With DFT-HSE06, we obtain for the K_Sr defect (next to 4 Ag and 3 Ga) in Sr2AgGa (space group No. 38) (1 out of 12) (remark: doubtful: it includes the strain energy of another functional's geometry) a substitutional energy of 0.88 eV.
Calculations on the Ga_Pb defect (next to 1 S and 5 Te) in Pb6STe5 (space group No. 2) (1 out of 12) with DFT-r2SCAN yield a substitutional energy of 0.97 eV.